DFT results

NaGeN (space group P63mc) by r²SCAN → bulk modulus 80 GPa
Cl6 K1 Mo1 (space group R-3, No. 148) by PET-OMat-S (machine-learned potential) → bulk modulus 6 GPa
La1 O9 Ta3 (space group Pnma, No. 62) by r²SCAN → bulk modulus 189 GPa
Co2 In5 Zr4 (space group P2/m, No. 10) by r²SCAN → bulk modulus 100 GPa
Mg1 Rh4 Si1 Zn2 (space group P4/mmm, No. 123) by r²SCAN → bulk modulus 190 GPa
F2 H5 N1 (space group Pmna, No. 53) by r2SCAN+rVV10 → bulk modulus 29 GPa
K2 Li1 Sb1 (space group F-43m, No. 216) by GGA-PBEsol (remark: doubtful: the cell is unstable against strain in DFT) → bulk modulus 20 GPa
Na4 Ni1 O6 Ru1 (space group C2, No. 5) by r2SCAN+U → bulk modulus 99 GPa
Pt2 S4 Sb1 (space group I4_1/a, No. 88) by r²SCAN → bulk modulus 91 GPa
Fe1 Mo2 O4 (space group Ima2, No. 46) by r²SCAN → bulk modulus 181 GPa
C12H10Br2CdN4S2 (space group C2/c) by r2SCAN+rVV10 → bulk modulus 21 GPa
Bi2 Sb2 Se1 Te5 (space group Cm, No. 8) by PET-MAD-S 1.6+D3(BJ) (machine-learned potential) → bulk modulus 31 GPa
Au1 Co1 Nb1 (space group Cmcm, No. 63) by r²SCAN → bulk modulus 178 GPa
TiRuRh6 (space group P4/mmm) by r²SCAN → bulk modulus 268 GPa
Mg3 S8 Sc4 (space group C2/m, No. 12) by r²SCAN → bulk modulus 80 GPa
Au1 Cu1 Sn8 (space group C222, No. 21) by GGA-PBEsol → bulk modulus 62 GPa